Calculated properties

We ran r2SCAN+SOC on SnBa$_{4}$ (I4/m, No. 87) and found that its unit cell volume (10 atoms) is 548.6 Å³ and its volume per atom is 54.86 Å³.